When Al4 Co1 Cu2 (R3̄m) is calculated with hybrid DFT (HSE06) (remark: another spin order may be lower), the magnetic moment is 1.87 μB per formula unit. We ran DFT (r2SCAN) on Sc2Sn (P-62m) and found that its magnetic moment is 1.97 μB per formula unit. When Al1 Er2 Ni2 (Immm) is calculated with DFT (r2SCAN) (remark: 4f moments left out), the magnetic moment is 0.00 μB per formula unit. We ran DFT (r2SCAN) on CrAl4 (I4/m) (remark: doubtful: it relaxed to a cell whose proportions differ from the given one's by over 8%; other calculations of this phase find no net moment) and found that its magnetic moment is 2.58 μB per formula unit. We ran DFT (r2SCAN) on BaTa2O6 (P-31m) and found that its magnetic moment is 0.00 μB per formula unit. We ran r2SCAN+D4 on As1 F7 O1 W1 (P1) and found that its magnetic moment is 0.00 μB per formula unit. We ran BEEF-vdW on Al2 Cr1 Ni1 Rh4 (P4/mmm) (remark: another spin order may be lower) and found that its magnetic moment is 3.88 μB per formula unit. We ran DFT (r2SCAN) on Cu2 Ga1 Y6 (Immm) and found that its magnetic moment is 0.00 μB per formula unit. We ran DFT (r2SCAN) on Rh3 Si4 Zr2 (Cmce) and found that its magnetic moment is 0.00 μB per formula unit. When Ag3GaBr2F6 (C2/m) is calculated with DFT (r2SCAN), the magnetic moment is 0.00 μB per formula unit. When spinel Y₂MgS₄ is calculated with hybrid DFT (HSE06), the magnetic moment is 0.00 μB per formula unit. When Cu1 S2 Sc1 (P3m1) is calculated with r2SCAN+rVV10, the magnetic moment is 0.00 μB per formula unit. When Cs1 O5 V2 (P4/n) is calculated with r2SCAN+U (remark: the magnetic order is undecided), the magnetic moment is 0.00 μB per formula unit. When ferrous telluride (I4/m) is calculated with DFT (r2SCAN) (remark: another spin order may be lower), the magnetic moment is 3.01 μB per formula unit. We ran DFT (r2SCAN) on Be1 Li1 N1 (I4/mcm) and found that its magnetic moment is 0.00 μB per formula unit. We ran DFT (r2SCAN) on Ge2 S5 Sr1 (C2) and found that its magnetic moment is 0.00 μB per formula unit. When C11 Lu6 Nb6 (C2/m) is calculated with DFT (r2SCAN), the magnetic moment is 0.00 μB per formula unit. We ran vdW-DF-cx+SOC on Co5 Ti1 (F4̄3m) (remark: doubtful; another spin order may be lower) and found that its magnetic moment is 6.44 μB per formula unit. When TiCrB4 (Pmma) is calculated with DFT (r2SCAN) (remark: the magnetic order is undecided), the magnetic moment is 1.91 μB per formula unit. When Li3Ga4 (P-4m2) is calculated with DFT (r2SCAN), the magnetic moment is 0.00 μB per formula unit. When Bi1 Lu3 S6 (Ia3̄) is calculated with DFT (r2SCAN), the magnetic moment is 0.00 μB per formula unit. When chromium(III) tantalate (P2/c) is calculated with r2SCAN+U, the magnetic moment is 0.00 μB per formula unit. We ran DFT (r2SCAN) on lanthanum gadolinium oxide (P3m1) (remark: the magnetic order is undecided) and found that its magnetic moment is 7.0 μB per formula unit. We ran DFT (r2SCAN) on C₁₁H₆O₁₀ (P2₁/c) and found that its magnetic moment is 0.00 μB per formula unit. When copper(I) chromite (R3̄m) is calculated with r2SCAN+U+rVV10, the magnetic moment is 0.00 μB per formula unit. When black dioptase (copper(II) metasilicate) (R3̄) is calculated with r2SCAN+U+rVV10, the magnetic moment is 0.00 μB per formula unit. We ran DFT (r2SCAN) on LiBaLaWO6 (I-4) and found that its magnetic moment is 0.00 μB per formula unit. We ran DFT (r2SCAN) on As2 Co2 Y1 (I4/mmm) and found that its magnetic moment is 1.71 μB per formula unit. We ran r2SCAN+U+rVV10 on Cl6 Mn1 Y1 (C2) and found that its magnetic moment is 4.0 μB per formula unit. When Sb2 Si2 Te1 (P6̄m2) is calculated with r2SCAN+rVV10, the magnetic moment is 0.00 μB per formula unit. When Mo1 Rb2 Se4 (Pnma) is calculated with r2SCAN+rVV10, the magnetic moment is 0.00 μB per formula unit. We ran DFT-PBEsol on Nb1 O8 V3 (Pmmm) (remark: another spin order may be lower) and found that its magnetic moment is 3.75 μB per formula unit.